With DFT-r2SCAN, we obtain for LaMg₂Cu₂ (space group C2/m) an average Bader volume of La of 25.8 Å^3, an average Bader volume of Mg of 13.3 Å^3 and an average Bader volume of Cu of 28.2 Å^3.

Calculations on SmAuSb2 (space group P4/nmm) with r2SCAN+rVV10 yield an average Bader volume of Sm of 19.1 Å^3, an average Bader volume of Au of 22.0 Å^3 and an average Bader volume of Sb of 28.4 Å^3.

With DFT-r2SCAN, we obtain for Mg₃RhIr₂Sn₃ (space group P6̄2m) an average Bader volume of Mg of 5.7 Å^3, an average Bader volume of Rh of 22.0 Å^3, an average Bader volume of Ir of 29.0 Å^3 and an average Bader volume of Sn of 21.4 Å^3.

Calculations on Ba₃CaBi₂O₉ (space group P3̄m1) with DFT-r2SCAN yield an average Bader volume of Ba of 23.9 Å^3, an average Bader volume of Ca of 10.6 Å^3, an average Bader volume of Bi of 12.1 Å^3 and an average Bader volume of O of 14.6 Å^3.

Calculations on VWMo (space group Amm2) with DFT-r2SCAN yield an average Bader volume of V of 10.7 Å^3, an average Bader volume of W of 17.8 Å^3 and an average Bader volume of Mo of 16.2 Å^3.

Calculations on FrHF2 (space group I4/mcm) with DFT-r2SCAN yield an average Bader volume of Fr of 39.9 Å^3, an average Bader volume of H of 1.0 Å^3 and an average Bader volume of F of 18.3 Å^3.

With DFT-r2SCAN, we obtain for Ni₈AlAs₂ (space group Immm) an average Bader volume of Ni of 11.8 Å^3, an average Bader volume of Al of 5.1 Å^3 and an average Bader volume of As of 14.3 Å^3.

Calculations on Cs₂UOBr₅ (space group I4mm) with r2SCAN+U yield an average Bader volume of Cs of 41.0 Å^3, an average Bader volume of U of 18.5 Å^3, an average Bader volume of O of 21.7 Å^3 and an average Bader volume of Br of 41.0 Å^3.

With DFT-r2SCAN, we obtain for KNa₄Ag₃F₁₂ (space group Im3̄) an average Bader volume of K of 19.7 Å^3, an average Bader volume of Na of 7.6 Å^3, an average Bader volume of Ag of 16.4 Å^3 and an average Bader volume of F of 15.0 Å^3.

With DFT-r2SCAN, we obtain for Y₃TaO₇ (space group Cmcm) an average Bader volume of Y of 12.4 Å^3, an average Bader volume of Ta of 8.9 Å^3 and an average Bader volume of O of 14.1 Å^3.

With r2SCAN+rVV10, we obtain for GeVTe₄ (space group Cmc2₁) an average Bader volume of Ge of 18.5 Å^3, an average Bader volume of V of 11.7 Å^3 and an average Bader volume of Te of 34.4 Å^3.

Calculations on Ca₂Pd₂Sn (space group Immm) with DFT-r2SCAN yield an average Bader volume of Ca of 14.5 Å^3, an average Bader volume of Pd of 27.0 Å^3 and an average Bader volume of Sn of 31.2 Å^3.